Computed values

At the r2SCAN level, Sr2ScPt4Si3 in P-4m2 shows a R at λ = 450 nm of 41 %, a R at λ = 550 nm of 43 %, a R at λ = 633 nm of 45 % and a R at λ = 650 nm of 46 %.
According to r2SCAN, monoclinic BiNbSe in C2/m, monoclinic has a R at λ = 450 nm of 48 %, a R at λ = 550 nm of 47 %, a R at λ = 633 nm of 46 % and a R at λ = 650 nm of 46 %.
According to r2SCAN, hexagonal TiRhGa in P-62m, hexagonal has a R at λ = 450 nm of 51 %, a R at λ = 550 nm of 59 %, a R at λ = 633 nm of 55 % and a R at λ = 650 nm of 55 %.
According to r2SCAN, YMo2Si2C in P4/mmm has a R at λ = 450 nm of 43 %, a R at λ = 550 nm of 55 %, a R at λ = 633 nm of 56 % and a R at λ = 650 nm of 56 %.
At the r2SCAN level, hexagonal Fe2B3 in P6_3/mmc, hexagonal shows a R at λ = 450 nm of 45 %, a R at λ = 550 nm of 49 %, a R at λ = 633 nm of 51 % and a R at λ = 650 nm of 49 %.
According to r2SCAN, monoclinic Sc6As3P2S in C2/m, monoclinic has a R at λ = 450 nm of 37 %, a R at λ = 550 nm of 40 %, a R at λ = 633 nm of 39 % and a R at λ = 650 nm of 38 %.
According to r2SCAN, Ca3Ni2Cu2P4 in P-3m1 has a R at λ = 450 nm of 31 %, a R at λ = 550 nm of 34 %, a R at λ = 633 nm of 41 % and a R at λ = 650 nm of 43 %.
According to r2SCAN, tetragonal NbCoRu2 in P4/mmm, tetragonal has a R at λ = 450 nm of 65 %, a R at λ = 550 nm of 64 %, a R at λ = 633 nm of 63 % and a R at λ = 650 nm of 63 %.
According to r2SCAN, tetragonal MgIr2Ga in P4/mmm, tetragonal has a R at λ = 450 nm of 46 %, a R at λ = 550 nm of 46 %, a R at λ = 633 nm of 45 % and a R at λ = 650 nm of 44 %.
At the r2SCAN level, rhombohedral Mg3Pt3In in R-3m, rhombohedral shows a R at λ = 450 nm of 52 %, a R at λ = 550 nm of 62 %, a R at λ = 633 nm of 64 % and a R at λ = 650 nm of 65 %.
According to r2SCAN, orthorhombic ZrNb2Ru5B2 in Cmmm, orthorhombic has a R at λ = 450 nm of 57 %, a R at λ = 550 nm of 57 %, a R at λ = 633 nm of 58 % and a R at λ = 650 nm of 58 %.
According to r2SCAN, hexagonal Laves phase HfFe2 has a R at λ = 450 nm of 54 %, a R at λ = 550 nm of 60 %, a R at λ = 633 nm of 59 % and a R at λ = 650 nm of 59 %.